DFT results

Within r2SCAN+rVV10, Cs2PdBi2 intermetallic (space group Cmcm) is found to have a dE_g/dP of -1.6 meV/GPa, a calculated band gap volume deformation potential of 0.03 eV and a B of 16.4 GPa.
Within rVV10, LaHBrI (space group R3m) is found to have an effective mass of electrons of 1.39 m₀.